{"compound": "orthorhombic La3Zn4Si4", "space_group": "Immm, #71", "method": "r²SCAN", "formation energy [eV per atom]": -0.6}
{"compound": "orthorhombic LiSe", "space_group": "Immm, #71", "method": "PET-MAD-S 1.6 (machine-learned potential)", "formation energy [eV per atom]": -1.0}
{"compound": "Ca2YAu2", "space_group": "P4/mbm", "method": "r²SCAN", "formation energy [eV per atom]": -0.7}
{"compound": "MnAu3Al", "space_group": "Cmcm", "method": "r²SCAN", "formation energy [eV per atom]": -0.3}
{"compound": "In4NP2Sb", "space_group": "Pmm2", "method": "HSE", "remark": "doubtful: it includes the strain energy of another functional's geometry", "formation energy [eV per atom]": 0.0}
{"compound": "orthorhombic Nb5Pt", "space_group": "Cmmm, #65", "method": "HSE", "formation energy [eV per atom]": -0.3}
{"compound": "Na2SnBr4", "space_group": "Cmmm", "method": "r²SCAN", "formation energy [eV per atom]": -1.5}
{"compound": "tetragonal Au4SiO4", "space_group": "P42/n, #86", "method": "r²SCAN", "formation energy [eV per atom]": -0.8}
{"compound": "zircon-type HoVO4", "method": "PBE0", "formation energy [eV per atom]": -3.2}
{"compound": "La4AuSe2S", "space_group": "P2/m", "method": "r2SCAN+rVV10", "formation energy [eV per atom]": -1.9}
{"compound": "Zr2AgGa", "space_group": "Fm-3m", "method": "LDA", "remark": "doubtful: it includes the strain energy of another functional's geometry", "formation energy [eV per atom]": -0.3}
{"compound": "cubic Zr3AlC", "space_group": "Pm-3m, #221", "method": "N12", "formation energy [eV per atom]": -0.6}
{"compound": "half-Heusler TiPtGe", "space_group": "F-43m", "method": "r2SCAN+rVV10", "formation energy [eV per atom]": -1.0}
{"compound": "monoclinic KMoP2O7", "space_group": "P21/c, #14", "method": "r2SCAN+U", "formation energy [eV per atom]": -2.5}
{"compound": "SrPtZn2Ga", "space_group": "Imm2", "method": "LDA", "formation energy [eV per atom]": -0.5}
{"compound": "monoclinic Ca2Pd2Au3", "space_group": "C2/m, #12", "method": "r²SCAN", "formation energy [eV per atom]": -0.7}